LiTlS2 [Pna21] | DFT (r2SCAN) | average Bader charge of Li 0.89 e | average Bader charge of Tl 0.96 e | average Bader charge of S -0.93 e
Sc4RuInGa2 [R-3m] | DFT (r2SCAN) | average Bader charge of Sc 1.43 e | average Bader charge of Ru -2.05 e | average Bader charge of In -1.26 e | average Bader charge of Ga -1.21 e